First-principles data

1. CsLaP₄O₁₂(102̄) [P2₁, No. 4], terminated by half a layer of O, with O beneath: DFT-r2SCAN filled surface states above valence top 0.68 eV, tensile surface stress averaged over directions 0.5 N/m
2. orthorhombic-I ZrO₂(112) [Pbca, No. 61], O-terminated, with 2 O beneath: DFT-r2SCAN filled surface states above valence top 0.16 eV, tensile surface stress averaged over directions 3.4 N/m
3. C₆H₈Cl₂CuN₂(100) [C2/m, No. 12], H₂Cl-terminated, with 2 H beneath: r2SCAN+rVV10 filled surface states above valence top 0.10 eV, tensile surface stress averaged over directions 0.1 N/m
4. orthorhombic-I HfO₂(121), O-terminated, with 4 O beneath: DFT-r2SCAN filled surface states above valence top 0.52 eV, tensile surface stress averaged over directions 3.9 N/m